{"formula": "F-43m InP(110) on P-3m1 HfSe2(0001)", "xc": "r2SCAN+rVV10", "work of separation [J/m²]": 0.227, "shortest distance across [Å]": 3.21, "interface dipole [eV]": -0.0409}
{"formula": "tetragonal Nb₄N₅(001)/monoclinic Nb₂Se(001) interface", "xc": "r2SCAN+rVV10", "work of separation [J/m²]": 1.33, "shortest distance across [Å]": 2.09, "contact potential [eV]": -0.511}
{"formula": "Li-terminated LiAlO₂(101) (γ-LiAlO2 type) covered by Os(0001)", "xc": "r2SCAN+rVV10", "remark": "this method failed a lab check: a work of adhesion's change between two substrates", "work of separation [J/m²]": 0.85, "work of adhesion (at most twice the metal's surface energy) [J/m²]": 0.85, "contact angle [degrees]": 140}
{"formula": "C2221 Y3TaO7(010) on Cm AlGa3N4(010) [wurtzite (11-20)]", "xc": "r2SCAN+rVV10", "work of separation [J/m²]": 1.39, "shortest distance across [Å]": 1.74, "interface dipole [eV]": 0.00}
{"formula": "tetragonal HgCdTe₂(001) [zincblende (100)]/rhombohedral NaScO₂(10-14) interface", "xc": "r2SCAN+rVV10", "work of separation [J/m²]": 0.45, "shortest distance across [Å]": 2.48, "interface dipole [eV]": 1.03}
{"formula": "Fm-3m Co2MnSi(110) on P63/mmc MnSb(10-10)", "xc": "r2SCAN+rVV10", "work of separation [J/m²]": 2.41, "shortest distance across [Å]": 2.49, "contact potential [eV]": 0.05}
{"formula": "rock-salt NaI(100)/tetragonal SrAu₂O₄(112) interface", "xc": "r2SCAN+rVV10", "work of separation [J/m²]": 0.647, "shortest distance across [Å]": 1.97, "interface dipole [eV]": -1.27}
{"formula": "I4/mcm KInTe2(110) on P2/c LuTaO4(11-1)", "xc": "r2SCAN+rVV10", "work of separation [J/m²]": 0.38, "shortest distance across [Å]": 2.76, "interface dipole [eV]": -0.68}
{"formula": "tetragonal Sr₂Nb₅O₉(001)/γ′-Cu₃Al(021) interface", "xc": "r2SCAN+rVV10", "work of separation [J/m²]": 1.61, "shortest distance across [Å]": 1.89, "contact potential [eV]": -3.69}
{"formula": "hexagonal TaS₂(0001)/CsCl-type TmTl(111) interface", "xc": "r2SCAN+rVV10", "work of separation [J/m²]": 2.30, "shortest distance across [Å]": 2.56, "contact potential [eV]": 3.14}
{"formula": "γ′-Cu₃Al(001)/fcc Ni(111) interface", "xc": "r2SCAN+rVV10", "work of separation [J/m²]": 3.89, "shortest distance across [Å]": 2.36, "contact potential [eV]": -0.47}
{"formula": "β-FeSi₂(010)/β-BaCu₄S₃(010) interface", "xc": "r2SCAN+rVV10", "work of separation [J/m²]": 1.46, "shortest distance across [Å]": 2.35, "interface dipole [eV]": 2.04}